First-principles data

Formula; Space group; Functional; Result
S1 Se2 Te3 Zr3; P1; rVV10; "unit cell volume 258.6 Å³; number of formula units Z 1; volume per atom 28.73 Å³"
PtNi3; Cmmm; PET-OMat-S (machine-learned potential); "cell volume 97.50 Å³; number of atoms in the cell 8"
C4 Nb3 Ta1; Pmm2; PET-MAD-S 1.6 (machine-learned potential); "unit cell volume 185.5 Å³; number of formula units Z 2; volume per atom 11.59 Å³"
MnFeAu4Ag12; P-1; PBEsol; unit cell volume (Z = 1) 294.4 Å³
Bi4 Mg1 Pd3 Sr2; P-4m2; PBEsol; "cell volume V 256.8 Å³; number of formula units Z 1; volume per atom 25.68 Å³"
O8 W3 Zn2; P63mc; r2SCAN+U; "unit cell volume 289.1 Å³; number of formula units Z 2"
Hg1 Pb3 Sn2 Te6; C2/m; HSE12; conventional cell volume (24 atoms) 781.0 Å³
Al3 Cu1 Ti2 W10; Fmm2; PBEsol; "cell volume V 965.3 Å³; number of formula units Z 4; volume per atom 15.08 Å³"
Li1 S3 Zr2; P63/mmc; r2SCAN; unit cell volume (Z = 2) 212.0 Å³
Al1 Co1 Cu1 Ir1; F-43m; PBEsol; "unit cell volume 195.8 Å³; number of atoms in the cell 16"
Ag2 Sb2 Sn1; R-3m; PBEsol; "unit-cell volume (hexagonal axes) 355.5 Å³; number of atoms in the cell 15"
Al2 In1 N3; P-3m1; MACE-MPA-0 (machine-learned potential); "cell volume V 59.77 Å³; number of formula units Z 1"